Simulation summary

AlB2-type VB2 [P6/mmm] by TM => formation energy -0.82 eV/atom [lab value: formation enthalpy = -203.67 kJ/mol, or -0.70363 eV/atom (298 K)]
Er-Zn compound ErZn₂ [Imma, no. 74] by DFT-r2SCAN => field gradient Vzz (Zn) 5.20 ×10²¹ V/m², field gradient's asymmetry (Zn) 0.02, quadrupole coupling size (Zn) 15.3 MHz, highest NQR line (Zn) 4.60 MHz
Ba4As2I [R-3m] by r²SCAN+rVV10 => nearest neighbours (Ba–As) 3.24 Å, nearest neighbours (Ba–I) 3.68 Å
monolayer Ca(OH)₂ stacked on monolayer SiH by r²SCAN+rVV10 => binding energy 7.98 meV/Å², spacing 1.62 Å, interface dipole -0.0742 eV
Mg-Rh-Ag compound Mg₂RhAg [P4/mmm, no. 123] by DFT-r2SCAN => volume 16.3 Å³/atom
La2 P1 Pd4 Si3 [P4mm, no. 99] by DFT-r2SCAN => mean Bader basin volume (La) 20.4 Å³, mean Bader basin volume (Pd) 18.6 Å³, mean Bader basin volume (Si) 15.5 Å³, mean Bader basin volume (P) 19.4 Å³
Ca-Pt-Ag-Ga compound Ca₂Pt₄AgGa₃ [P4̄m2, no. 115] by DFT-r2SCAN => elastic constant (C11) 139 GPa, elastic constant (C12) 97.1 GPa, elastic constant (C13) 102 GPa, elastic constant (C33) 179 GPa, elastic constant (C44) 26.1 GPa, elastic constant (C66) 50.1 GPa
Tl₃Mn₂Cl₇ (thallium manganese chloride) [I4/mmm, no. 139] by r²SCAN+U+rVV10 => band centre from the valence band top (filled shells, Cl 3p) -2.12 eV